Simulation summary

orthorhombic ordered Hf₀.₁₈₇₅Zr₀.₈₁₂₅ (space group Amm2)
functional: r2SCAN
dNN(Hf–Zr): 3.16 Å
distance between nearest zirconium atoms: 3.16 Å

tetragonal PtTe (space group P4₂/mmc)
functional: r2SCAN+rVV10
dNN(Pt–Te): 2.60 Å

monoclinic Mg₅CoO₆ (space group C2/m)
functional: r2SCAN+U
dNN(Mg–O): 2.08 Å
dNN(Co–O): 2.13 Å

orthorhombic Cr₂SnPoO₈ (space group Cmmm)
functional: r2SCAN+U
dNN(Cr–O): 1.96 Å
dNN(Sn–O): 2.04 Å
dNN(Po–O): 2.07 Å

YZr4O9 (space group P1)
functional: r2SCAN
dNN(Zr–O): 2.04 Å
dNN(Y–O): 2.23 Å

orthorhombic Ba₂OSe (space group Pnma)
functional: r2SCAN+rVV10
dNN(Ba–O): 2.48 Å
dNN(Ba–Se): 3.12 Å

rhombohedral K₄MnSc₃Te₈ (space group R3̄m)
functional: r2SCAN+rVV10
dNN(Mn–Te): 2.89 Å
dNN(Sc–Te): 2.94 Å
dNN(K–Te): 3.44 Å

La2ScZnO (space group P4/mmm)
functional: r2SCAN
dNN(Sc–O): 2.08 Å
dNN(La–O): 2.62 Å
dNN(La–Zn): 3.34 Å

monoclinic K₃Tb₂ScS₆ (space group C2/m)
functional: r2SCAN+rVV10
dNN(Sc–S): 2.64 Å
dNN(Tb–S): 2.75 Å
dNN(K–S): 3.12 Å

wurtz-stannite Cu₂FeSiS₄
functional: r2SCAN
dNN(Si–S): 2.14 Å
dNN(Cu–S): 2.28 Å
dNN(Fe–S): 2.30 Å

tetragonal ordered CaPt₂Ga₀.₅Al₁.₅ (space group P4̄m2)
functional: r2SCAN
dNN(Pt–Al): 2.45 Å
dNN(Pt–Ga): 2.54 Å
dNN(Ca–Pt): 3.27 Å

tetragonal ordered CaGa₁.₅Al₂.₅ (space group P4̄m2)
functional: r2SCAN
dNN(Ga–Al): 2.48 Å
distance between nearest gallium atoms: 2.60 Å
distance between nearest aluminum atoms: 2.64 Å
dNN(Ca–Ga): 3.28 Å

tetragonal AgMg₂GaTe₄ (space group I4̄2m)
functional: r2SCAN+rVV10
dNN(Ga–Te): 2.63 Å
dNN(Mg–Te): 2.78 Å
dNN(Ag–Te): 2.80 Å

CaNiSi2 (space group R-3m)
functional: r2SCAN
dNN(Ni–Si): 2.32 Å
dNN(Ca–Si): 3.02 Å

orthorhombic Ni₈ZnGe₂ (space group Immm)
functional: r2SCAN
dNN(Ni–Ge): 2.37 Å
dNN(Ni–Zn): 2.45 Å
distance between nearest nickel atoms: 2.47 Å

trigonal RbMgPuBr₆ (space group P3̄1c)
functional: r2SCAN+rVV10
dNN(Mg–Br): 2.68 Å
dNN(Pu–Br): 2.88 Å
dNN(Rb–Br): 3.36 Å

monoclinic ZnMnTa₂O₈ (space group C2)
functional: r2SCAN+U
dNN(Ta–O): 1.79 Å
dNN(Mn–O): 1.85 Å
dNN(Zn–O): 1.99 Å

orthorhombic SrLaCuGe₃ (space group Fmmm)
functional: r2SCAN
dNN(Cu–Ge): 2.35 Å
dNN(La–Ge): 3.29 Å
dNN(Sr–Ge): 3.30 Å

monoclinic SrCa₇Mn₈O₂₃ (space group Pm)
functional: r2SCAN+U
dNN(Mn–O): 1.84 Å
dNN(Ca–O): 2.31 Å
dNN(Sr–O): 2.43 Å

orthorhombic Na₂RhF₅ (space group Cmcm)
functional: r2SCAN
dNN(Rh–F): 1.95 Å
dNN(Na–F): 2.20 Å

rhombohedral K₈CmO₆ (space group R3̄)
functional: r2SCAN
minimum Cm–O interatomic distance: 2.35 Å
dNN(K–O): 2.54 Å

triclinic PbMoO₃(SeO₃) (space group P1̄)
functional: r2SCAN
dNN(Mo–O): 1.71 Å
dNN(Se–O): 1.71 Å
dNN(Pb–O): 2.43 Å

cubic Na₃SbO₃ (space group I4̄3m)
functional: r2SCAN
dNN(Sb–O): 1.96 Å
dNN(Na–O): 2.38 Å

orthorhombic MnIrPt₁₄ (space group Amm2)
functional: r2SCAN
dNN(Ir–Pt): 2.74 Å
dNN(Mn–Pt): 2.74 Å
distance between nearest platinum atoms: 2.75 Å